DFT results

1. Ba₄Ag₃Al in Pmm2: DFT-r2SCAN energy above hull 43 meV/atom, cohesive energy 2.77 eV/atom, states at Fermi level 0.66 per eV per atom, unenhanced Sommerfeld coefficient 12.40 mJ/(mol K²), density 5.06 g/cm³
2. Co₆(P₃O₁₀)(P₂O₇)₂ in P2₁/m: r2SCAN+U energy above hull 11 meV/atom, states at Fermi level 0.16 per eV per atom, unenhanced Sommerfeld coefficient 14.1 mJ/(mol K²), density 3.74 g/cm³